First-principles data

Ni2SiO4 (Fd-3m)
functional: r²SCAN+U
net magnetic moment μ: 0.0 Bohr magnetons per atom

Li7W5O16 (P1)
functional: r²SCAN+U
net magnetic moment μ: 0.0 Bohr magnetons per atom

AgFe5Se2 (P4/mmm)
functional: r²SCAN+rVV10
remark: the magnetic order is undecided
net magnetic moment μ: 1.9 Bohr magnetons per atom

CaRhCoP2 (I-4m2), -0.75% biaxial strain in the (100) plane
functional: BLYP
net magnetic moment μ: 0.1 Bohr magnetons per atom

Co3Mn2Ge (P-3m1), at 6 GPa
functional: r²SCAN+rVV10
net magnetic moment μ: 1.5 Bohr magnetons per atom

Sr2MnS2F2 (P-4m2)
functional: DFT-r2SCAN
net magnetic moment μ: 0.0 Bohr magnetons per atom

SrCO (I4mm)
functional: DFT-r2SCAN
net magnetic moment μ: 0.0 Bohr magnetons per atom

Cu2CoBaO4 (P4/mmm), on the lattice of SrCoCu2O4
functional: DFT-r2SCAN
remark: doubtful: the run may have ended in a false, metastable or unconverged electronic or spin state
net magnetic moment μ: 0.3 Bohr magnetons per atom

Pu2NaRb3O9 (P-3m1)
functional: DFT-r2SCAN
net magnetic moment μ: 0.0 Bohr magnetons per atom

Sr11O10S (R-3m)
functional: DFT-r2SCAN
net magnetic moment μ: 0.0 Bohr magnetons per atom

RuScLaBaSiO3 (P4/nmm)
functional: DFT-PBEsol
net magnetic moment μ: 0.0 Bohr magnetons per atom

paramontroseite vanadium dioxide, -1.2% biaxial strain in the (010) plane
functional: DFT-PBEsol
net magnetic moment μ: 0.3 Bohr magnetons per atom

Sc4CoCu3 (P4/mmm), (110) surface, 11.2 Å film
functional: HISS
net magnetic moment μ: 0.0 Bohr magnetons per atom

Rh4Fe3Si (I4/mmm)
functional: DFT-PBEsol
remark: doubtful: it relaxed to a cell whose proportions differ from the given one's by over 8%
net magnetic moment μ: 0.0 Bohr magnetons per atom

CoPd2 (Cmcm), spins up-up-down-down
functional: DFT-PBEsol
net magnetic moment μ: 0.0 Bohr magnetons per atom

TiUF7 (P21)
functional: r²SCAN+U
net magnetic moment μ: 0.3 Bohr magnetons per atom